First-principles data

| Crystal | Space group | System | Functional | Remark | Result |
|---|---|---|---|---|---|
| Li₂EuSi | Pmmn | - | r²SCAN | - | first-neighbor distance r(Li–Li) 2.63 Å; first-neighbor distance r(Li–Si) 2.68 Å; first-neighbor distance r(Eu–Si) 3.17 Å |
| CaCu(CO3)2 | P-1 | - | r²SCAN | - | first-neighbor distance r(C–O) 1.26 Å; first-neighbor distance r(Cu–O) 1.96 Å; first-neighbor distance r(Ca–O) 2.35 Å |
| C7H5BrCl2O2 | P-1 | - | r2SCAN+rVV10 | - | energy above hull (E_hull) 275 meV atom⁻¹; E_coh 4.69 eV per atom; volumetric mass density 2.15 g/cc |
| RhCu3Al4 | P4/mmm | - | r²SCAN | - | worst-axis resistivity scaling figure of merit ρ_0 × λ 13.7 ×10⁻¹⁶ Ω m² |
| Cs₂KGaP₂ | Ibam | - | r2SCAN+rVV10 | - | energy above hull (E_hull) 5 meV atom⁻¹; E_coh 2.68 eV per atom; volumetric mass density 3.83 g/cc |
| CaGdNi₂Al₄ | Amm2 | - | r²SCAN | - | mean Bader charge on calcium atoms 1.33 e; mean Bader charge on gadolinium atoms 1.40 e; mean Bader charge on nickel atoms -3.00 e; mean Bader charge on aluminum atoms 0.82 e |
| MgMn₂O₄ | I4₁/a | at 600 K | r2SCAN+U | - | lattice contribution to the thermal conductivity parallel to a 7.1 W/(m·K); κ_lat (b axis) 7.1 W/(m·K); c-axis phonon thermal conductivity k_ph 8.2 W/(m·K) |
| Cs3Sr(BO3)2 | P-3m1 | - | r²SCAN | - | 400–700 nm absorption cross section per volume of a sphere in water in the small-particle limit 0.03 μm²/μm³; 700–1350 nm absorption cross section per volume of a sphere in water in the small-particle limit 6.2 μm²/μm³ |
| Ta₄VMo₅ | P4/mmm | - | r²SCAN | - | elastic tensor component C11 393 GPa; elastic tensor component C12 160 GPa; elastic tensor component C13 162 GPa; elastic tensor component C33 397 GPa; elastic tensor component C44 49.2 GPa; elastic tensor component C66 55.2 GPa |
| CaMgAu | P-62m | - | r²SCAN | - | 400–700 nm absorption cross section per volume of a sphere in water in the small-particle limit 29 μm²/μm³; 700–1350 nm absorption cross section per volume of a sphere in water in the small-particle limit 4.6 μm²/μm³ |
| K₂MoO₄ | C2/m | - | r²SCAN | - | centre of the most intense infrared absorption band 833 cm-1; IR intensity of the most intense mode 731 km/mol; ΣI_IR 2636 km/mol; highest longitudinal-optic (LO) polar mode frequency 912 cm-1 |
| CdGaPSe | R3m | - | PET-OMat-S (machine-learned potential) | - | mean atomic volume 24.8 Å^3/atom |
| SrAg₂In₂ | I4/mmm | - | r²SCAN | - | imaginary part of the interband dielectric function at 0.5 eV 44; imaginary part of the interband dielectric function at 0.75 eV 40; imaginary part of the interband dielectric function at 1 eV 20; imaginary part of the interband dielectric function at 1.25 eV 24; imaginary part of the interband dielectric function at 1.5 eV 22; imaginary part of the interband dielectric function at 2 eV 16 |
| Cd₂HgTe₃ | I4/mmm | - | HSE06 | - | computed band gap 0.00 eV |
| Ag₄HfTe₄ | Pbam | - | HSE06 | - | computed band gap 0.40 eV |
| TmCuSn | P6₃/mmc | - | r²SCAN | - | percentage change in lattice constant a for a volume change of 1% 0.18; percent change in lattice parameter c per 1% change in volume 0.63 |
| LiBaB₃S₆ | Cc | - | r²SCAN | signs depend on the cell's orientation | linear electro-optic coefficient r51 -0.61 pm/V; linear electro-optic coefficient r13 -0.28 pm/V; linear electro-optic coefficient r31 -0.24 pm/V; linear electro-optic coefficient r53 0.13 pm/V |
| BiGa₂BO₆ | C2/c | - | r²SCAN | has imaginary modes | high-frequency dielectric constant 4.10; refr. index 2.03; birefringence 0.091; normal-incidence reflectance below the band gap 0.115; electronic polarizability 14.7 Å³ per formula unit; highest longitudinal-optic (LO) polar mode frequency 1102 cm-1 |
| cubic CsF(100) on top of cubic InAs(100) | - | - | r2SCAN+rVV10 with HSE06 band edges | - | valence band offset of the film with respect to the substrate -4.20 eV; conduction band offset of the film with respect to the substrate 2.86 eV |
| TaNiS₅ | Cmcm | at 600 K | r2SCAN+rVV10 | - | cubic anharmonicity of the forces at classical thermal amplitudes as a percentage of the harmonic term 25; % of heat-carrying phonon scattering from 4ph processes 11; off-diagonal contribution to lattice thermal conductivity in percent 5 |
| hexagonal Y(OH)₃ | - | - | r²SCAN | - | energy separation between the two highest valence bands 0.65 eV |
| La4N2S3 | C2/c | +3% uniaxial strain along [010], other dimensions held | r2SCAN+D3(BJ)-ATM | - | orientationally averaged electronic relative permittivity ε_r,∞ 6.217; zero-frequency electronic refractive index (directional average) 2.493 |
| KTl3Cl4 | Cmmm | - | HSE06 | - | computed band gap 3.20 eV |
| RbLiZnCl₄ | P2₁/m | - | r2SCAN+rVV10 | - | energy above hull (E_hull) 26 meV atom⁻¹; E_coh 3.23 eV per atom; volumetric mass density 2.89 g/cc |